Calculated properties

| crystal | symmetry | functional | remark | BSE absorption cross-section at the first O K-edge peak [Mb] |
|---|---|---|---|---|
| Ag2(NO3)Cl | Pnma, orthorhombic | the Bethe-Salpeter equation for an X-ray absorption spectrum (on r2SCAN's bands) | at one of O's 2 sites | 2.25 |
| YCuW2O8 | P2/c, monoclinic | the Bethe-Salpeter equation for an X-ray absorption spectrum (on r2SCAN's bands) | at one of O's 4 sites | 2.06 |